First-principles data

Compound & Space group & System & Theory & Remark & Effective mass of electrons [m_e] & observed \\
\hline
SrLa2SnO6 & R-3 & on the lattice of CaLa2SnO6 & DFT (PBEsol) & - & 0.54 & - \\
Rb5AgAs2 & R-3m & - & r2SCAN meta-GGA & - & 0.21 & - \\
Au$_2$K$_2$MgSe$_4$Zn & C222, No. 21 & - & optB88-vdW & - & 0.33 & - \\
TlIF6 & R-3m & - & MS2 & - & 1.28 & - \\
CaAl12O19 & P63/mmc & - & r2SCAN meta-GGA & - & 0.45 & - \\
KCaMoF$_6$ (potassium calcium molybdenum fluoride) & P-31c, No. 163 & - & r²SCAN+U & - & 0.62 & - \\
CNa$_4$O$_4$ & P1, No. 1 & - & r2SCAN meta-GGA & - & 0.57 & - \\
BaCl$_2$Cu$_2$O$_6$Te$_2$ & P2$_1$, No. 4 & - & r2SCAN meta-GGA & - & 4.10 & - \\
NaSr$_2$LaSe$_4$ (sodium strontium lanthanum selenide) & P2/m, No. 10 & - & DFT-LDA & - & 0.43 & - \\
Tl$_2$MnVF$_6$ (thallium manganese vanadium fluoride) & Fm-3m, No. 225 & - & r²SCAN+U & - & 0.45 & - \\
K4NaCuAs2 & P63/mmc & - & r²SCAN+rVV10 & - & 0.26 & - \\
spinel ZnIn2O4 & Fd-3m & - & HSE06 with spin-orbit coupling where it matters, over all directions & - & 0.24 & - \\
GeSi$_7$ & P-43m, No. 215 & - & HSE06 with spin-orbit coupling where it matters, over all directions & - & 0.43 & - \\
Bi2O2(TeO3) & Aem2 & - & r²SCAN+rVV10 & - & 0.84 & - \\
ScUBr$_6$ (scandium uranium bromide) & C2/m, No. 12 & - & r²SCAN+rVV10 & - & 2.00 & - \\
Ga$_4$O$_4$Si & I-4, No. 82 & - & SCAN+rVV10 & - & 0.20 & - \\
Cd$_4$MgTe$_5$ (cadmium magnesium telluride) & I-4m2, No. 119 & - & DFT (PBEsol) & - & 0.08 & - \\
C22H26Cl2N6Pd & P-1 & - & r²SCAN+rVV10 & - & 14.00 & - \\
C6H8IN3O2 & P-1 & - & r²SCAN+rVV10 & - & 6.50 & - \\
AsCs$_2$H$_4$P & Imm2, No. 44 & - & DFT (PBEsol) & - & 0.88 & - \\
RbTiPo2 & C2/c & - & r²SCAN+rVV10 & - & 1.60 & - \\
TlIn4I2Br3 & Imm2 & - & DFT (PBEsol) & doubtful & 0.24 & - \\
Rb$_5$PuO$_6$ (rubidium plutonium oxide) & C2/m, No. 12 & - & r2SCAN meta-GGA & - & 30.00 & - \\
SrFe(TeO3)2 & C2/c & - & r²SCAN+U & - & 4.50 & - \\
Cs$_2$AgPdO$_4$ (cesium silver palladium oxide) & Amm2, No. 38 & - & r2SCAN meta-GGA & - & 12.00 & - \\
I$_2$MgO$_6$ & P2$_1$, No. 4 & - & r2SCAN meta-GGA & - & 1.70 & - \\
Zr-Ru-Sn compound Zr$_2$Ru$_3$Sn & P-3m1, No. 164 & - & r2SCAN meta-GGA & doubtful: the gap is so narrow that the bands may be inverted & 0.26 & - \\
rhombohedral KNbO3 & R3m & +1.5% shear strain between [11-20] and [1-100] & DFT (PBEsol) & - & 0.60 & - \\
ZnV4(PO4)6 & P-1 & - & r²SCAN+U & - & 5.10 & - \\
rhombohedral BaO$_3$Ti & - & - & r2SCAN meta-GGA & - & 1.70 & BaO3Ti (phase not stated): electron mass = 10 m_e (smallest effective mass, slightly oxygen-deficient) \\
Ba$_3$SSe$_2$ & Immm, No. 71 & - & HSE06 hybrid DFT & doubtful & 0.42 & - \\
InPS$_2$Se$_2$ & C2, No. 5 & - & TM & - & 0.86 & - \\